Computed values

We ran r2SCAN meta-GGA on monoclinic LaCu2O4 in C2/c and found that its bulk over shear modulus is 3.05, its longitudinal sound speed is 5.90 km/s, its transverse sound speed is 2.82 km/s, its mean sound speed is 3.17 km/s, its Debye temperature is 412 K and its minimum lattice thermal conductivity is 1.2 W/(m K).

We ran r2SCAN meta-GGA on monoclinic K4P2S6·4H2O in P21/c and found that its bulk over shear modulus is 2.32, its longitudinal sound speed is 4.05 km/s, its transverse sound speed is 2.12 km/s, its mean sound speed is 2.37 km/s, its Debye temperature is 275 K and its minimum lattice thermal conductivity is 0.70 W/(m K).

When tetragonal CuBe2GaS4 in I-42m is calculated with r2SCAN meta-GGA, the bulk over shear modulus is 1.78, the longitudinal sound speed is 6.77 km/s, the transverse sound speed is 3.84 km/s, the mean sound speed is 4.27 km/s, the Debye temperature is 500 K and the minimum lattice thermal conductivity is 1.2 W/(m K).

When orthorhombic CaYZn10 in Pmmm is calculated with r2SCAN meta-GGA (remark: metallic, and in good metals electrons carry most of the heat), the bulk over shear modulus is 1.52, the longitudinal sound speed is 4.88 km/s, the transverse sound speed is 2.89 km/s, the mean sound speed is 3.20 km/s, the Debye temperature is 372 K and the minimum lattice thermal conductivity is 0.90 W/(m K).

We ran r2SCAN meta-GGA on V3W4Mo4 in C2/m (remark: metallic, and in good metals electrons carry most of the heat) and found that its bulk over shear modulus is 2.31, its longitudinal sound speed is 5.79 km/s, its transverse sound speed is 3.04 km/s, its mean sound speed is 3.40 km/s, its Debye temperature is 409 K and its minimum lattice thermal conductivity is 1.1 W/(m K).

We ran r2SCAN meta-GGA on monoclinic Fe2Pt5 in C2/c (remark: metallic, and in good metals electrons carry most of the heat) and found that its bulk over shear modulus is 3.41, its longitudinal sound speed is 4.27 km/s, its transverse sound speed is 1.96 km/s, its mean sound speed is 2.21 km/s, its Debye temperature is 269 K and its minimum lattice thermal conductivity is 0.76 W/(m K).

When hexagonal La3ZnAlS7 in P63 is calculated with r2SCAN meta-GGA, the bulk over shear modulus is 2.05, the longitudinal sound speed is 4.73 km/s, the transverse sound speed is 2.57 km/s, the mean sound speed is 2.87 km/s, the Debye temperature is 299 K and the minimum lattice thermal conductivity is 0.67 W/(m K).

We ran r2SCAN meta-GGA on hexagonal BaCo2Ga6Al3 in P6/mmm (remark: metallic, and in good metals electrons carry most of the heat) and found that its bulk over shear modulus is 1.34, its longitudinal sound speed is 5.35 km/s, its transverse sound speed is 3.27 km/s, its mean sound speed is 3.61 km/s, its Debye temperature is 416 K and its minimum lattice thermal conductivity is 0.99 W/(m K).